Simulation summary

Q: What does r²SCAN give for a (31-1)-oriented Cu2S5Sr2Zr surface in C2/m, No. 12 (outermost layer Cu, subsurface SrS)?
A: The average surface stress (fxx + fyy)/2 (positive in tension) is 0.7 N/m.

Task: estimate the r²SCAN result for a (11-26)-oriented Ca3Pd2 surface in R-3, No. 148 (outermost layer Ca3Pd, subsurface Ca3Pd4).
Answer: average surface stress (fxx + fyy)/2 (positive in tension) 0.5 N/m

Q: What does r²SCAN give for a (100)-oriented Al4Ba3Pt4 surface in Cmcm, No. 63 (outermost layer Ba, subsurface Pt)?
A: The average surface stress (fxx + fyy)/2 (positive in tension) is -0.3 N/m.

Q: What does r²SCAN give for a (100)-oriented B3CoW3 surface in Cmcm, No. 63 (outermost layer B3CoW3, subsurface B3CoW3)?
A: The average surface stress (fxx + fyy)/2 (positive in tension) is 3.3 N/m.

Q: What does r²SCAN give for the (103) surface of PdPt2 in I4/mmm (ending in PdPt2 over PdPt2)?
A: The average surface stress (fxx + fyy)/2 (positive in tension) is 3.8 N/m.

Q: What does r²SCAN give for a (110)-oriented CaF2-type Al2Pt surface (outermost layer a half-occupied layer of Al2Pt, subsurface Al2Pt)?
A: The average surface stress (fxx + fyy)/2 (positive in tension) is -0.5 N/m.

Q: What does r²SCAN give for the (110) surface of quaternary Heusler CrFeCoGa in F-43m (ending in CrFeCoGa over CrFeCoGa)?
A: The average surface stress (fxx + fyy)/2 (positive in tension) is 1.0 N/m.

Q: What does r²SCAN give for the (11-21) surface of HfSn2 in P6222 (ending in HfSn2 over HfSn2 and HfSn2)?
A: The average surface stress (fxx + fyy)/2 (positive in tension) is 1.1 N/m.

Task: estimate the r²SCAN result for a (10-10)-oriented 2H-Au surface (outermost layer Au, subsurface Au).
Answer: average surface stress (fxx + fyy)/2 (positive in tension) 2.6 N/m

Q: What does r²SCAN give for the (01-12) surface of Cr3N2 in R-3c (ending in half a plane of Cr over N)?
A: The average surface stress (fxx + fyy)/2 (positive in tension) is 0.8 N/m.

Task: estimate the r2SCAN+rVV10 result for a (110)-oriented rock salt AsLa surface (outermost layer a half-occupied layer of AsLa, subsurface AsLa).
Answer: average surface stress (fxx + fyy)/2 (positive in tension) 0.5 N/m

Q: What does r²SCAN give for the (001) surface of Cu2InAlS4 in I-42m (ending in half a plane of Cu over 2 S)?
A: The average surface stress (fxx + fyy)/2 (positive in tension) is -0.1 N/m.